DFT results

1. NbWRu2Rh2 (space group No. 44): GGA-PBEsol unit cell volume 178.2 Å³, number of formula units Z 2
2. SrPbTi2O6 (space group No. 99): GGA-PBEsol unit cell volume (10 atoms) 120.2 Å³
3. Sc2HfO5 (space group No. 2): r²SCAN unit cell volume 370.9 Å³, number of formula units Z 4, volume per atom 11.59 Å³
4. TiNb3Si2 (space group No. 42): mBEEF unit cell volume (Z = 4) 378.9 Å³, volume per atom 15.79 Å³
5. Zr2PdPtGe2 (space group Pmc21): MACE-MPA-0 (machine-learned potential) conventional cell volume 208.3 Å³, number of atoms in the cell 12, volume per atom 17.36 Å³
6. Ba2Sn (space group No. 62): MACE-MPA-0 (machine-learned potential) unit cell volume (12 atoms) 521.2 Å³, volume per atom 43.44 Å³
7. PtNi3 (space group No. 65): MACE-MPA-0 (machine-learned potential) cell volume (Z = 2) 98.45 Å³, volume per atom 12.31 Å³
8. Ba3GaO4F (space group No. 140): HSE unit cell volume (Z = 4) 612.2 Å³